Calculated properties

formula & symmetry & functional & upper bound over lower bound of the lowest forbidden phonon frequency range (DFT-r2SCAN, 1 if there is none) & ZPVE (r²SCAN) [meV per atom] & r2SCAN vibrational entropy at 298 K [J/(mol K)] \\
\hline
Cs2Te2 & Pbam & r2SCAN, harmonic & 1.82 & 11.9 & 230.4 \\